{"formula": "TiSeTe", "sg": "P-3m1", "xc": "LDA", "volume of the unit cell (Z = 2) [Å³]": 141.7}
{"formula": "ilmenite-type MnGeO3", "xc": "r2SCAN", "volume of the unit cell (hexagonal axes) [Å³]": 313.2, "number of formula units Z": 6}
{"formula": "LiC6H4O3N·H2O", "sg": "P21/c", "xc": "r²SCAN+D4", "volume of the unit cell (Z = 4) [Å³]": 675.4}
{"formula": "Ti3Fe2Pt", "sg": "P4/mmm", "xc": "EAM (force field)", "remark": "doubtful: it relaxed to a cell whose proportions differ from the given one's by over 8%", "volume of the unit cell [Å³]": 88.48, "number of formula units Z": 1}